ZnRhF6 in R-3 was studied in r²SCAN, where its energy above hull equals 0.0 meV/atom, its cohesive energy equals 3.57 eV/atom and its density equals 4.79 g/cm³. Pb4GeTeS4 in R3m was studied in r²SCAN+rVV10, where its energy above hull equals 52 meV/atom, its cohesive energy equals 3.65 eV/atom, its density equals 7.27 g/cm³ and its formation energy with spin-orbit coupling equals -0.428 eV/atom. Within r²SCAN, AcNiPuS4 in P-1 is found to have an energy above hull of 70 meV/atom, a cohesive energy of 5.08 eV/atom, a density of 6.99 g/cm³ and a formation energy with spin-orbit coupling of -1.751 eV/atom. Sr2VMoO6 in P2/m was studied in r²SCAN+U, where its energy above hull equals 18 meV/atom and its density equals 5.68 g/cm³. Within r²SCAN+U+rVV10, KCo2CrCl8 in R-3 is found to have an energy above hull of 79 meV/atom and a density of 2.90 g/cm³. Within r²SCAN+rVV10, Na7In3Se8 in P-1 is found to have an energy above hull of 1 meV/atom, a cohesive energy of 3.19 eV/atom and a density of 4.07 g/cm³. Within r²SCAN, Na3FeSe3 in P21/c is found to have an energy above hull of 0.0 meV/atom, a cohesive energy of 3.25 eV/atom and a density of 3.48 g/cm³. MgIn2VO6 in P1 was studied in r²SCAN+U, where its energy above hull equals 65 meV/atom and its density equals 5.92 g/cm³.